Simulation summary

LaNbPO [P4/nmm] / DFT-r2SCAN / reflection dip wavelength λ_dip: 740 nm / reflectance at the local minimum of the reflection spectrum: 31 %
CaTaRh₂ [P4/mmm] / DFT-r2SCAN / average imaginary part of the interband relative permittivity (800–2500 nm): 27
CsCl-type SrTe [Pm-3m], (110) surface / r2SCAN+rVV10 / E_surf: 0.52 J m⁻²
Sr₃As₄S₉ [Pna2₁] / DFT-r2SCAN / mean atomic volume: 24.6 Å³ per atom
CdZn₃SSe₃ [Cm] / DFT-HSE06 / theoretical minimum direct band gap: 2.136 eV
β-DyH₂(110)/bixbyite Gd₂O₃(110) / r2SCAN+rVV10 (remark: this method failed a lab check: work of separation) / work of separation W_sep: 2.47 J m⁻²
Fe₆Ga [C2/m] / DFT-r2SCAN / incompressibility: 163 GPa
monolayer GeS on Ag(110) / r2SCAN+rVV10 with HSE06 band edges (remark: this method failed a lab check: a barrier's change between two contacts, against spectra) / n-type SBH: 0.774 eV / p-type SBH: 1.625 eV
Gd₂Tl [P6₃/mmc], (101̄0) surface, GdTl termination above GdTl / DFT-r2SCAN / E_vac − EF: 3.40 eV
ZnYGaSn [Pmmm] / DFT-PBEsol (remark: without LO-TO splitting) / highest-frequency Γ mode without LO–TO splitting: 203 1/cm
Y₂Co₂Si₂C [C2/m] / DFT-r2SCAN / elastic tensor component C11: 249 GPa / elastic tensor component C12: 49.6 GPa / elastic tensor component C13: 58.9 GPa / elastic tensor component C22: 249 GPa / elastic tensor component C23: 105 GPa / elastic tensor component C33: 221 GPa
V₃OI₇ [P3m1] / r2SCAN+U+rVV10 / density-of-states mass of conduction electrons: 5.2 m_0 / effective density of states in the conduction band at 300 K: 3e+20 cm^-3 / energy separation to the next conduction band of the same spin: 0.00 eV / exchange splitting between the conduction band minima of the two spin channels: 1.73 eV / effective hole mass: 0.74 m_0 / mdh*: 1.8 m_0
AgLaPt [P4/nmm] / DFT-r2SCAN / DOS within ~0.2 eV of EF: 0.428 states/eV per atom / free-carrier plasma energy averaged over all directions: 4.359 eV / basal-plane Drude plasma energy ħω_p: 4.489 eV / bare c-axis plasma frequency ωp,c: 4.085 eV / product of resistivity and electron mean free path, averaged over directions: 16.59 10⁻¹⁶ Ω m² / in-plane ρλ product: 16.31 10⁻¹⁶ Ω m²
Pt₂AuZn₇ [P3m1], Co-for-Pt substitution (Co_Pt) (8-fold site), 1 in 6 / DFT-r2SCAN (remark: doubtful) / substitution energy: 2.59 eV
GaBNSb [Pmc2₁] / DFT-PBEsol / lowest Γ-point phonon frequency excluding acoustic modes (imaginary reported as negative): -103.4 1/cm
Fe4Ni7Rh [P-1] / DFT-r2SCAN / Fe–Ni nearest-neighbor distance: 2.40 Å / first-neighbor distance r(Ni–Ni): 2.50 Å / Ni–Rh nearest-neighbor distance: 2.52 Å